First-principles data

## chalcopyrite MgGeSb2, Ga dopant on a Ge site (Ga_{Ge})
a hydrogen-like model (on r2SCAN+rVV10's band mass) results
remark: a hydrogen-like estimate
defect acceptor level above the valence band edge: 0.02 eV
energy separation between the deepest defect level and the nearest band edge: 0.02 eV

## tetragonal AgCd2AlTe4 in I-42m, tetragonal, interstitial O atom (O_{i})
r2SCAN+rVV10, against HSE06's band edges results
defect acceptor level above the valence band edge: 1.28 eV
energy separation between the deepest defect level and the nearest band edge: 0.55 eV